First-principles data

According to TM, KInSe$_2$ (I$\bar{4}$2d) has a cell volume V (16 atoms) of 496.8 Å³.

At the PBE level, Ba$_2$HfZrO$_6$ (P4/mmm) shows a unit-cell volume of 150.5 Å³ and a number of formula units Z of 1.

At the MACE-MPA-0 (machine-learned potential) level, RbCrF$_6$ (R$\bar{3}$) (remark: doubtful) shows a unit cell volume (hexagonal axes, Z = 3) of 463.0 Å³.

At the r²SCAN level, BeP$_2$ (beryllium diphosphide) (C2/c) shows a unit cell volume of 757.9 Å³ and a number of formula units Z of 16.

At the r²SCAN+rVV10 level, Sc$_2$FeAl$_3$ (R$\bar{3}$m) (remark: doubtful) shows a cell volume V (hexagonal axes, Z = 3) of 305.8 Å³.

According to r²SCAN, Tl$_2$PbZrS$_4$ (C2/c) has a unit cell volume (Z = 4) of 831.0 Å³ and a volume per atom of 25.97 Å³.

According to HISS, VTiSiC3 (P3m1) has a cell volume of 67.86 Å³, a number of atoms in the cell of 6 and a volume per atom of 11.31 Å³.

According to rev-vdW-DF2, B3Sb2As (Imm2) has a unit cell volume of 204.3 Å³, a number of atoms in the cell of 12 and a volume per atom of 17.02 Å³.

At the SG4 level, BeMg$_3$S$_4$ (I$\bar{4}$2m) shows a unit-cell volume of 320.3 Å³ and a number of atoms in the cell of 16.

According to PBEsol, Cu$_2$InGaTe$_4$ (I$\bar{4}$) has a unit cell volume of 450.3 Å³, a number of atoms in the cell of 16 and a volume per atom of 28.15 Å³.

At the PBEsol level, rock-salt tin telluride (Fm$\bar{3}$m) shows a conventional cell volume (8 atoms) of 248.8 Å³.

At the r²SCAN+D3(BJ)-ATM level, Te$_2$As$_2$S (P$\bar{1}$) shows a volume of the unit cell (10 atoms) of 285.5 Å³.

At the PET-OMat-S (machine-learned potential) level, CdMnS2 (R3m) (remark: not the ground state) shows a unit cell volume (hexagonal axes, Z = 3) of 289.0 Å³.

At the r²SCAN+rVV10 level, HgIn4Te3 (P2/c) shows a unit cell volume (16 atoms) of 467.8 Å³.

According to r²SCAN, Pb$_2$TeS (P4/mmm) has a conventional cell volume of 123.7 Å³ and a number of formula units Z of 1.

At the r²SCAN level, TiO$_2$ (titanium dioxide) (Cmce) shows a unit cell volume (96 atoms) of 1141 Å³ and a volume per atom of 11.89 Å³.